DFT results

GdIrSi₃ (space group I4mm, tetragonal); DFT-r2SCAN; density of states at the Fermi energy including spin-orbit interaction 0.27 per eV per atom